| formula | symmetry | case | method | remark | result |
|---|---|---|---|---|---|
| Co2B2O5 | P-1, #2 | nitrogen at the oxygen position (N_{O}) (site 5 of 5), 1/20 substitution | r2SCAN+rVV10 | - | net spin magnetisation per cell 25 Bohr magnetons; maximum site-projected spin moment 2.741 Bohr magnetons |
| SrS2O6 | - | chlorine at the sulfur position (Cl_{S}) in a sheet, x_Cl = 25% | DFT-LDA | - | net spin magnetisation per cell 1 Bohr magnetons; maximum site-projected spin moment 0.143 Bohr magnetons |
| CaTl2Br4 | P-1, #2 | neutral interstitial hydrogen (H_{i}), 35 atoms per supercell | r2SCAN meta-GGA | doubtful: the moment doesn't fit the electron count, so bands are partly filled on this k-mesh | net spin magnetisation per cell 0.766 Bohr magnetons; maximum site-projected spin moment 0.084 Bohr magnetons |
| β-GaSe | - | chromium at the gallium position (Cr_{Ga}), 1/16 substitution | rev-vdW-DF2 | doubtful | net spin magnetisation per cell 2.995 Bohr magnetons; maximum site-projected spin moment 2.942 Bohr magnetons |
| Mg2SiO4 | I4_1/amd, #141 | niobium at the magnesium position (Nb_{Mg}), 1/8 substitution | GGA-PBEsol | doubtful: the moment doesn't fit the electron count, so bands are partly filled on this k-mesh | net spin magnetisation per cell 2.716 Bohr magnetons; maximum site-projected spin moment 1.789 Bohr magnetons |
| SiWO5 | C2/c, #15 | iron at the silicon position (Fe_{Si}), 1/4 substitution | PBEsol+SOC | - | net spin magnetisation per cell 3.992 Bohr magnetons; maximum site-projected spin moment 2.931 Bohr magnetons; largest magnitude of the atomic orbital moment μL 0.015 Bohr magnetons |
| Ba2WO5 | Pnma | Mn substituting for W, 1 in 4 | r2SCAN+rVV10 | - | net spin magnetisation per cell 1 Bohr magnetons; maximum site-projected spin moment 1.114 Bohr magnetons |
| CdIn2O4 | I4_1/amd, #141 | vanadium at the cadmium position, 1/4 substitution | GGA-PBEsol | doubtful: the moment doesn't fit the electron count, so bands are partly filled on this k-mesh | net spin magnetisation per cell 1.889 Bohr magnetons; maximum site-projected spin moment 1.455 Bohr magnetons |
| CsCuZrSe3 | Cmcm, #63 | neutral zirconium vacancy (V_{Zr}), 36 atoms per supercell | r2SCAN meta-GGA | doubtful: the moment doesn't fit the electron count, so bands are partly filled on this k-mesh | net spin magnetisation per cell 0.667 Bohr magnetons; maximum site-projected spin moment 0.065 Bohr magnetons |
| NbMn8Ru3 | P3m1, #156 | neutral manganese-on-ruthenium antisite (Mn_{Ru}) (next to 12 Mn, 1 Nb and 3 Ru), 36 atoms per supercell | r2SCAN+rVV10 | doubtful: the cells may be in different spin or electronic states, so their differences needn't come from the stated change | net spin magnetisation per cell 17.79 Bohr magnetons |
| Ac2SiBr2 | - | neutral silicon-on-bromine antisite (Si_{Br}) in a sheet, 35 atoms per supercell | HISS | doubtful | net spin magnetisation per cell 1 Bohr magnetons |
| In2S3 | I41/amd | As substituting for S (site 1 of 3), 1 in 24 | GGA-PBEsol | doubtful | net spin magnetisation per cell 0.333 Bohr magnetons; maximum site-projected spin moment 0.107 Bohr magnetons |
| ZrTiSn2Se8 | P3m1 | neutral Sn vacancy (site 2 of 2), 48-atom cell | DFT-LDA | doubtful: the moment doesn't fit the electron count, so bands are partly filled on this k-mesh | net spin magnetisation per cell 1.706 Bohr magnetons; maximum site-projected spin moment 0.141 Bohr magnetons |
| SrGe2O5 | C2/c, #15 | rubidium at the strontium position (Rb_{Sr}), 1/4 substitution | PBEsol+SOC | - | net spin magnetisation per cell 0.998 Bohr magnetons; maximum site-projected spin moment 0.488 Bohr magnetons; largest magnitude of the atomic orbital moment μL 0.002 Bohr magnetons |
| cubic CaSiO3 perovskite | Pm-3m, #221 | bismuth at the silicon position (Bi_{Si}), 1/8 substitution | optB88-vdW | - | net spin magnetisation per cell 0.924 Bohr magnetons; maximum site-projected spin moment 0.297 Bohr magnetons |
| Ga2AlP3 | Pm | neutral Al vacancy (site 1 of 2), 24-atom cell | r2SCAN+D3(BJ)-ATM | doubtful: the moment doesn't fit the electron count, so bands are partly filled on this k-mesh | net spin magnetisation per cell 1.406 Bohr magnetons; maximum site-projected spin moment 0.244 Bohr magnetons |
| HfTi3Si2C6 | P3m1, #156 | tantalum at the hafnium position (Ta_{Hf}), 1/4 substitution | mTASK | - | net spin magnetisation per cell 1 Bohr magnetons; maximum site-projected spin moment 0.119 Bohr magnetons |
| Sr3SiO5 | P4/ncc, #130 | iridium at the strontium position (Ir_{Sr}) (6-fold site), 1/12 substitution | MS-PBEl | - | net spin magnetisation per cell 1 Bohr magnetons; maximum site-projected spin moment 0.730 Bohr magnetons |
| elpasolite Rb2NaAlF6 | Fm-3m | Pb substituting for Al, 1 in 4 | r2SCAN meta-GGA | - | net spin magnetisation per cell 0.999 Bohr magnetons; maximum site-projected spin moment 0.348 Bohr magnetons |
| GeBrAt | P3m1 | neutral At vacancy, 27-atom cell | DFT-LDA | doubtful | net spin magnetisation per cell 0.002 Bohr magnetons; maximum site-projected spin moment 0.000 Bohr magnetons |
| Gd2Sn2O7 | Fd-3m, #227 | carbon at the oxygen position (C_{O}) (next to 4 Gd), 1/28 substitution | GGA-PBEsol | - | net spin magnetisation per cell 58 Bohr magnetons; maximum site-projected spin moment 6.880 Bohr magnetons |
| BaCu2O4 | I4_1/a, #88 | neutral barium vacancy (V_{Ba}), 28 atoms per supercell | PBEsol+D3 | - | net spin magnetisation per cell 2 Bohr magnetons; maximum site-projected spin moment 0.172 Bohr magnetons |
| FrK2NbO4 | I-42m, #121 | neutral francium vacancy (V_{Fr}), 32 atoms per supercell | r2SCAN+rVV10 | - | net spin magnetisation per cell 1 Bohr magnetons; maximum site-projected spin moment 0.087 Bohr magnetons |
| Cs2TlAs | P2_1/m, #11 | mercury at the thallium position (Hg_{Tl}), x_Hg = 25% | GGA-PBEsol | doubtful | net spin magnetisation per cell 0.334 Bohr magnetons; maximum site-projected spin moment 0.021 Bohr magnetons |
| trirutile ZnTa2O6 | - | molybdenum at the zinc position (Mo_{Zn}), 1/4 substitution | GGA-PBEsol | - | net spin magnetisation per cell 2 Bohr magnetons |
| ScAl2N3 | Cm, #8 | carbon at the nitrogen position (C_{N}) (site 2 of 6), x_C = 8.33% | SCAN | - | net spin magnetisation per cell 1 Bohr magnetons; maximum site-projected spin moment 0.324 Bohr magnetons |
| orthorhombic BaSi2 | Pnma | Au substituting for Si (site 1 of 3), 1 in 32 | GGA-PBEsol | doubtful | net spin magnetisation per cell 0.496 Bohr magnetons; maximum site-projected spin moment 0.040 Bohr magnetons |
| CoAsS | Pca21 | Te substituting for As, 1 in 8 | r2SCAN meta-GGA | - | net spin magnetisation per cell 1 Bohr magnetons; maximum site-projected spin moment 0.253 Bohr magnetons |
| CaV2O5 | Pmmn, #59 | niobium at the vanadium position (Nb_{V}), x_Nb = 12.5% | GGA-PBEsol | not the ground state; doubtful: the moment doesn't fit the electron count, so bands are partly filled on this k-mesh | net spin magnetisation per cell 7.57 Bohr magnetons; maximum site-projected spin moment 0.828 Bohr magnetons |
| Ga2Al4P3As3 | P3m1 | Hg substituting for Al (site 4 of 4), 1 in 16 | r2SCAN+D4 | doubtful: the moment doesn't fit the electron count, so bands are partly filled on this k-mesh | net spin magnetisation per cell 0.556 Bohr magnetons; maximum site-projected spin moment 0.085 Bohr magnetons |